DFT results

formula & symmetry & theory & result \\
\hline
LuTl3 & I4/mmm & r2SCAN & unit cell volume 209.4 Å³; number of formula units Z 2 \\
La3Pb & Pm-3m & PET-MAD-S 1.6 (machine-learned potential) & volume of the unit cell 133.9 Å³; number of atoms in the cell 4; volume per atom 33.48 Å³ \\
TaCuGe2 & P4/mmm & r2SCAN & cell volume V (4 atoms) 60.96 Å³ \\
In2AlSb3 & Imm2 & PBEsol & cell volume V (Z = 2) 391.6 Å³; volume per atom 32.64 Å³ \\
Ti3NbGaGe7 & Pmm2 & r2SCAN & cell volume (12 atoms) 193.2 Å³; volume per atom 16.10 Å³ \\
tetragonal zirconium titanate (ZrTiO4) & I-4m2, #119 & CHGNet 0.3.0 (machine-learned potential) & unit cell volume (12 atoms) 159.4 Å³; volume per atom 13.29 Å³ \\
tetragonal Hf2WIn & P4/mmm, #123 & optB86b-vdW & conventional cell volume (4 atoms) 79.17 Å³ \\
orthorhombic GaAl4As4Sb & Imm2, #44 & PBEsol & unit cell volume 481.9 Å³; number of formula units Z 2 \\
trigonal InAl2As2P & P3m1, #156 & PBEsol & cell volume 142.0 Å³; number of formula units Z 1 \\
Mn3CoPdNi & P4mm & PBE & conventional cell volume 79.05 Å³; number of atoms in the cell 6; volume per atom 13.18 Å³ \\
MgAl2Se4 & Pnma & r2SCAN+rVV10 & unit cell volume 624.1 Å³; number of formula units Z 4 \\
monoclinic CaBeVN3 & Cc, #9 & r2SCAN & unit cell volume 272.2 Å³; number of atoms in the cell 24 \\